{"compound": "CuZn2TeO6", "space_group": "Ibca", "method": "r²SCAN+U", "magnetic moment [μB per formula unit]": 0.00}
{"compound": "La4InSb2", "space_group": "I-42d", "method": "r²SCAN+rVV10", "remark": "the magnetic order is undecided", "M_tot [μB per formula unit]": 0.60}
{"compound": "USb2 (uranium diantimonide)", "space_group": "P4/nmm", "method": "PBEsol+SOC", "remark": "not the ground state", "magnetic moment per formula unit [μB]": 1.34}
{"compound": "Nb4Rh2Te13", "space_group": "C2/m", "method": "r²SCAN+rVV10", "net moment per formula unit [μB]": 0.00}
{"compound": "Sr5Al6O14", "space_group": "Cmc21", "method": "DFT (r2SCAN)", "magnetic moment per formula unit [μB]": 0.00}
{"compound": "Cd2SnGeP4", "space_group": "I-4", "method": "r²SCAN+rVV10", "total magnetic moment per formula unit [μB]": 0.00}
{"compound": "MnRh3As", "space_group": "P4/nmm", "method": "DFT-PBE", "total magnetic moment per formula unit [μB]": 0.00}
{"compound": "Fe5Sb4", "space_group": "Imm2", "method": "DFT (r2SCAN)", "total magnetic moment per formula unit [μB]": 11.92}
{"compound": "double perovskite Ca2AlNbO6", "method": "r²SCAN+rVV10", "net magnetic moment [μB/formula unit]": 0.00}
{"compound": "KMgBO3", "space_group": "C2/m", "method": "r²SCAN+rVV10", "net magnetic moment [μB per formula unit]": 0.00}
{"compound": "ScB3O6", "space_group": "C2", "method": "r²SCAN+rVV10", "magnetic moment [μB/formula unit]": 0.00}
{"compound": "Co17P8", "space_group": "Fm-3m", "method": "DFT (r2SCAN)", "remark": "the magnetic order is undecided", "magnetic moment per formula unit [μB]": 0.00}